Simulation summary

Compound  Space group  Theory  Remark  Result
Cs2MgSnTe4  I-42m  r²SCAN  -  volume of the unit cell 644.6 Å³; number of formula units Z 2; volume per atom 40.29 Å³
Ni3Sn2Sb2  C2/m  PET-OMat-S (machine-learned potential)  -  cell volume V 258.6 Å³; number of formula units Z 2; volume per atom 18.47 Å³
tetragonal lanthanum nickel silicide (LaNi2Si2)  #139  r²SCAN  -  volume of the conventional unit cell 162.8 Å³; number of atoms in the cell 10
orthorhombic Co2Ge3La2PbSi2  #46  MACE-MPA-0 (machine-learned potential)  -  unit-cell volume (Z = 4) 783.1 Å³; volume per atom 19.58 Å³
monoclinic silver tantalum chloride (AgTaCl7)  #11  r2SCAN+rVV10  -  unit cell volume (Z = 2) 498.1 Å³
monoclinic calcium gold antimonide (Ca4AuSb3)  #9  r²SCAN  -  cell volume 928.3 Å³; number of atoms in the cell 32
HgSb4S8  C2/c  revPBE  it relaxed far from the starting structure  unit-cell volume (104 atoms) 3867 Å³
monoclinic MnOsIr3 intermetallic  #8  r²SCAN  -  cell volume V 139.6 Å³; number of atoms in the cell 10
monoclinic tantalum niobium chromium boride (Ta3NbCr4B8)  #8  MACE-MPA-0 (machine-learned potential)  -  unit-cell volume 319.4 Å³; number of formula units Z 2; volume per atom 9.980 Å³
AlGa3PAsSb2  Pm  r²SCAN  -  volume of the conventional unit cell 200.8 Å³; number of atoms in the cell 8
tetragonal Ba3SrTa4Ir4 intermetallic  #107  r²SCAN  -  cell volume V 657.1 Å³; number of formula units Z 2; volume per atom 27.38 Å³
hexagonal Na3Sb  P63/mmc  LAK  -  cell volume V (8 atoms) 234.0 Å³
tetragonal Na3AlF6 (sodium hexafluoroaluminate)  #139  MS-PBEl  -  volume of the unit cell 301.1 Å³; number of atoms in the cell 20
trigonal tantalum niobium phosphide (TaNbP2)  #156  GGA-PBE  -  unit cell volume 234.9 Å³; number of formula units Z 3; volume per atom 19.57 Å³
cubic cesium lead fluoride  #221  r²SCAN  -  cell volume 112.8 Å³; number of atoms in the cell 5; volume per atom 22.57 Å³
orthorhombic Al3As2GaSb2  #38  r²SCAN  -  unit-cell volume 416.0 Å³; number of atoms in the cell 16
orthorhombic AgSbO3 (silver antimonate)  #51  SCAN  -  cell volume 130.3 Å³; number of atoms in the cell 10; volume per atom 13.03 Å³
monoclinic H3PO4 (phosphoric acid)  #14  optB86b-vdW  -  unit cell volume 313.9 Å³; number of atoms in the cell 32; volume per atom 9.810 Å³
tetragonal Y4ScMg3 intermetallic  #123  r²SCAN  -  cell volume V 225.3 Å³; number of formula units Z 1
trigonal lead cadmium selenide (PbCdSe2)  #156  GGA-PBE  -  unit cell volume (4 atoms) 138.2 Å³
GaVO4  P-1  HSE  -  unit cell volume 452.2 Å³; number of formula units Z 6
cubic indium gallium selenide (InGa3Se4)  #221  GAM  -  unit-cell volume 199.7 Å³; number of atoms in the cell 8
cubic GeS6SiSr2  #225  HSE  -  unit cell volume 831.3 Å³; number of formula units Z 4
cubic cadmium zinc oxide (Cd3ZnO4)  #215  vdW-DF2  -  conventional cell volume 133.1 Å³; number of formula units Z 1
rhombohedral sodium strontium ruthenium oxide (NaSr3RuO6)  #167  r²SCAN  -  unit cell volume (hexagonal axes) 924.7 Å³; number of atoms in the cell 66
LiIn  Fd-3m  PET-OMat-S (machine-learned potential)  -  unit cell volume 327.8 Å³; number of atoms in the cell 16; volume per atom 20.49 Å³
Ta10Ge3Si3  Fmm2  MACE-MPA-0 (machine-learned potential)  -  unit cell volume 1034 Å³; number of formula units Z 4
cubic Au (gold)  #229  PET-OMAD-S (machine-learned potential)  -  unit cell volume (2 atoms) 33.96 Å³; volume per atom 16.98 Å³
Sc3ZnTl2  P4/mmm  r²SCAN  -  unit cell volume (6 atoms) 128.5 Å³
triclinic Ir4Pt4CuNi5 intermetallic  #2  r²SCAN  -  unit cell volume 185.7 Å³; number of atoms in the cell 14
cubic strontium calcium chloride (Sr3CaCl8)  #221  rVV10  -  unit cell volume 330.1 Å³; number of formula units Z 1
orthorhombic palladium telluride (Pd2Te)  #36  r²SCAN  -  volume of the unit cell (Z = 8) 445.7 Å³